Crystal, Space group, Method, Cell volume [Å³], Number of atoms in the cell
NbAsO5, "P4/nmm, tetragonal", PBE, 191.0, 14